Q: What does r2SCAN+rVV10 give for Cu6InP3 in Pmm2, No. 25?
A: The cell volume is 303.6 Å³ and the number of formula units Z is 2.

Q: What does rigid-ion Morse (force field) give for Co2TiSnO6 in R3, No. 146?
A: The cell volume (hexagonal axes) is 331.1 Å³, the number of atoms in the cell is 30 and the volume per atom is 11.04 Å³.

Q: What does SevenNet-0 (machine-learned potential) give for CoNiCu2 in Imm2, No. 44?
A: The cell volume is 90.41 Å³ and the number of formula units Z is 2.

Q: What does r2SCAN give for Zr4Ta3Nb4VN4 in I4mm, No. 107?
A: The cell volume (Z = 2) is 484.1 Å³ and the volume per atom is 15.13 Å³.

Q: What does LDA give for Ag2TeI6 in R-3, No. 148?
A: The cell volume (hexagonal axes) is 894.9 Å³ and the number of atoms in the cell is 27.

Q: What does r2SCAN give for Ti2SiGe in C2/m, No. 12?
A: The cell volume is 244.5 Å³ and the number of formula units Z is 4.

Q: What does B3LYP give for Cu3PS4 in Pmn21?
A: The cell volume (16 atoms) is 297.3 Å³.

Q: What does LDA+U give for KLaHf2O6 in Fm-3m, No. 225?
A: The cell volume (Z = 4) is 535.2 Å³.

Q: What does AM05 give for Ba2Ag3Ga in Pmm2?
A: The cell volume is 167.4 Å³ and the number of atoms in the cell is 6.

Task: estimate the r2SCAN result for LaMo2SbO9 in C2/c, No. 15.
Answer: cell volume (Z = 8) 1779 Å³

Task: estimate the r2SCAN result for Ag4ZnIn7 in P-3m1.
Answer: cell volume (12 atoms) 258.6 Å³

Task: estimate the r2SCAN result for perovskite LaErO3.
Answer: cell volume (Z = 4) 298.0 Å³

Q: What does HSE06 give for Sr8Ca8Y7Ru8O45(BO3) in P1, No. 1?
A: The cell volume (80 atoms) is 1046 Å³.

Q: What does rev-vdW-DF2 give for NaCl-type NaBr?
A: The cell volume is 212.2 Å³ and the number of atoms in the cell is 8.

Q: What does HSE06+D3(BJ) give for Nb3SnS8 in P-3m1?
A: The cell volume (Z = 1) is 233.3 Å³ and the volume per atom is 19.44 Å³.

Q: What does PET-MAD-S 1.6 (machine-learned potential) give for chalcostibite-type CuSbSe2?
A: The cell volume (16 atoms) is 387.2 Å³.

Task: estimate the PBE result for WNbO4 in P-421m, No. 113.
Answer: cell volume (Z = 2) 140.0 Å³

Q: What does r2SCAN give for Ti5WCo4 in P4/mmm, No. 123?
A: The cell volume (10 atoms) is 139.1 Å³ and the volume per atom is 13.91 Å³.

Q: What does PET-MAD-S 1.6 (machine-learned potential) give for TaIr3Al2 in P4/mmm, No. 123?
A: The cell volume (6 atoms) is 85.98 Å³ and the volume per atom is 14.33 Å³.

Task: estimate the PET-MAD-S 1.6 (machine-learned potential) result for ScSn3 in P63/mmc, No. 194.
Answer: cell volume (Z = 2) 194.2 Å³

Task: estimate the r2SCAN result for In2Al5As6P in R3m, No. 160.
Answer: cell volume (hexagonal axes, 42 atoms) 1008 Å³

Q: What does r2SCAN give for CrPdAl3 in P3m1, No. 156?
A: The cell volume (5 atoms) is 82.35 Å³.

Q: What does r2SCAN+rVV10 give for CsSbS2 in P21/c, No. 14?
A: The cell volume is 514.6 Å³ and the number of formula units Z is 4.

Task: estimate the PET-MAD-S 1.6 (machine-learned potential) result for Sc2Pt3Si2 in Pbam.
Answer: cell volume (Z = 2) 225.6 Å³

Q: What does r2SCAN+U give for Rb2Co2O5 in Cccm, No. 66?
A: The cell volume is 724.7 Å³, the number of formula units Z is 4 and the volume per atom is 20.13 Å³.

Q: What does r2SCAN give for YbTa2O6 in Pnma, No. 62?
A: The cell volume (Z = 4) is 442.8 Å³.

Task: estimate the HSE06 result for La4Al3GaO12 in P-1, No. 2.
Answer: cell volume 221.2 Å³ and number of atoms in the cell 20

Q: What does PET-OMAD-S (machine-learned potential) give for GaAlN2 in P-6m2?
A: The cell volume is 41.79 Å³ and the number of formula units Z is 1.

Q: What does r2SCAN give for Li2SiO3 in Cmc21, No. 36?
A: The cell volume (24 atoms) is 234.0 Å³.

Q: What does PBEsol give for InScAl2N4 in I-4, No. 82?
A: The cell volume is 199.3 Å³ and the number of formula units Z is 2.

Task: estimate the Stillinger-Weber (force field) result for Cd4Hg2Se5S in P3m1, No. 156.
Answer: cell volume 328.1 Å³, number of atoms in the cell 12 and volume per atom 27.34 Å³

Task: estimate the r2SCAN result for In4Al4NAs7 in R3m.
Answer: cell volume (hexagonal axes, 48 atoms) 1144 Å³